Computed values

Within r2SCAN, Ca3Au4Zn4 (Immm) is found to have a states at Fermi level with spin-orbit coupling of 0.46 per eV per atom.
In3Au2La (C2/m) was studied in r2SCAN, where its states at Fermi level with spin-orbit coupling equals 0.30 per eV per atom.
Within r2SCAN+rVV10, Er4Sb3 (I-43d) is found to have a states at Fermi level with spin-orbit coupling of 0.90 per eV per atom.
Within r2SCAN+rVV10, SnTiNiSe3 (P21/m) is found to have a states at Fermi level with spin-orbit coupling of 0.13 per eV per atom.
Within r2SCAN+rVV10, C16H8Br4I3S12 (P-1) is found to have a states at Fermi level with spin-orbit coupling of 0.12 per eV per atom.
PuSe2Cl4 (P-1) was studied in r2SCAN+rVV10, where its states at Fermi level with spin-orbit coupling equals 0.77 per eV per atom.
Within r2SCAN+rVV10, Ta2TiTe6 (C2/m) is found to have a states at Fermi level with spin-orbit coupling of 0.61 per eV per atom.
SnPtCa (P-62m) was studied in r2SCAN, where its states at Fermi level with spin-orbit coupling equals 0.38 per eV per atom.
Y6Fe2Bi (Immm) was studied in r2SCAN, where its states at Fermi level with spin-orbit coupling equals 0.62 per eV per atom.
SnRuCoMg (F-43m) was studied in r2SCAN, where its states at Fermi level with spin-orbit coupling equals 0.29 per eV per atom.
AlHf5 (Cmmm) was studied in r2SCAN, where its states at Fermi level with spin-orbit coupling equals 0.98 per eV per atom and its cohesive energy with spin-orbit coupling equals 5.75 eV/atom.
Within r2SCAN+U, MoRaO3 (P4/mmm) is found to have a states at Fermi level with spin-orbit coupling of 0.15 per eV per atom.
Co3Ir (Pmmn) was studied in r2SCAN, where its states at Fermi level with spin-orbit coupling equals 0.80 per eV per atom and its cohesive energy with spin-orbit coupling equals 5.05 eV/atom.
Ta3Ti4 (P21/m) was studied in r2SCAN, where its states at Fermi level with spin-orbit coupling equals 1.17 per eV per atom and its cohesive energy with spin-orbit coupling equals 5.81 eV/atom.
Within r2SCAN, Sn2PdMgBa (I-4m2) is found to have a states at Fermi level with spin-orbit coupling of 0.39 per eV per atom.
Within r2SCAN, SrPt4Bi (F-43m) is found to have a states at Fermi level with spin-orbit coupling of 0.57 per eV per atom.
In6Pt4Y (I-42m) was studied in r2SCAN, where its states at Fermi level with spin-orbit coupling equals 0.19 per eV per atom.
Within r2SCAN, SnNiTm (Pnma) is found to have a states at Fermi level with spin-orbit coupling of 0.49 per eV per atom.
UNi2K2S4 (C2/m) was studied in r2SCAN, where its states at Fermi level with spin-orbit coupling equals 0.44 per eV per atom.
PaYCs2S4 (P2/m) was studied in r2SCAN+rVV10, where its states at Fermi level with spin-orbit coupling equals 0.47 per eV per atom.
PuB2C (R-3m) was studied in r2SCAN, where its states at Fermi level with spin-orbit coupling equals 0.60 per eV per atom.
Within r2SCAN, PtMgSr2O6 (R-3) is found to have a states at Fermi level with spin-orbit coupling of 0.39 per eV per atom.
SnPdSr (P21/c) was studied in r2SCAN, where its states at Fermi level with spin-orbit coupling equals 0.26 per eV per atom.
TmOs2 (P63/mmc) was studied in r2SCAN, where its states at Fermi level with spin-orbit coupling equals 0.96 per eV per atom.